Simulation summary

Formula  Space group  Case  Method  Remark  Result
intermetallic CaZnSn  P63mc  positive charge carriers (holes)  r2SCAN+SOC  The undoped crystal's own electrons and holes change the coefficient by 10 μV/K or more up to 10²⁰ per cm³ at 300 K, up to 10²⁰ at 600 K and up to 10²⁰ at 900 K, and the second set's often at heavier doping and lower temperature too. Those values, of which some even have their sign reversed, hang on the overlap, and on giving electrons and holes the same relaxation time. r2SCAN can close a real gap  highest power factor over relaxation time (300 K) 1.7 ×10¹⁰ W/(m K² s); highest power factor over relaxation time (600 K) 6.5 ×10¹⁰ W/(m K² s); highest power factor over relaxation time (900 K) 12 ×10¹⁰ W/(m K² s)
strontium tin selenide Sr3SnSe4  P4/mmm  positive charge carriers (holes)  r2SCAN+SOC  The undoped crystal's own electrons and holes change the coefficient by 10 μV/K or more up to 10¹⁸ per cm³ at 900 K, and the second set's often at heavier doping and lower temperature too. Those values hang on the gap, and on giving electrons and holes the same relaxation time. r2SCAN usually makes a gap too narrow. HSE06 gives these bands a gap of 0.96 eV  highest power factor over relaxation time (300 K) 8.5 ×10¹⁰ W/(m K² s); highest power factor over relaxation time (600 K) 15 ×10¹⁰ W/(m K² s); highest power factor over relaxation time (900 K) 24 ×10¹⁰ W/(m K² s)
TaPtGa  F-43m  holes  r2SCAN+SOC  The undoped crystal's own electrons and holes change the coefficient by 10 μV/K or more up to 10¹⁸ per cm³ at 900 K, and the second set's often at heavier doping and lower temperature too. Those values hang on the gap, and on giving electrons and holes the same relaxation time. HSE06 gives these bands a gap of 1.49 eV  highest power factor over relaxation time (with a coefficient of at least 100 microvolt per K, 300 K) 20 ×10¹⁰ W/(m K² s)
Cs2UO2Br4 (cesium uranyl bromide)  P21/c  n-type carriers  HSE06+SOC  The electrons are so heavy that they may hop rather than move in bands, which the calculation assumes  highest power factor over relaxation time (300 K) 0.35 ×10¹⁰ W/(m K² s); highest power factor over relaxation time (600 K) 0.19 ×10¹⁰ W/(m K² s); highest power factor over relaxation time (900 K) 0.13 ×10¹⁰ W/(m K² s)